Calculated properties

crystal	symmetry	system	functional	Seebeck coefficient with 10¹⁹ holes per cm³ at 900 K by AMSET [μV/K]	peak power factor with holes at 900 K by AMSET [μW/(cm K²)]	peak power factor with holes at 900 K by AMSET along the best axis [μW/(cm K²)]	ratio of the best axis's peak power factor with holes at 900 K by AMSET to the worst axis's at that doping	peak figure of merit with holes at 900 K for an assumed lattice
Li2HfTiIr2GeSi	P-4m2	temperature: 900, bands: hse06, carriers: holes, doping: 19	AMSET without the carriers' screening of phonons (r²SCAN's bands fitted to HSE06's, with spin-orbit coupling)	482	32.6	33.5	1.0	1.23